Simulation summary

Formula, Symmetry, Functional, Mixing energy relative to Ga4As3Bi and Ga4P3Bi in the P-43m structure [meV atom⁻¹]
Ga4AsP2Bi, P-42m, HSE06, 2.752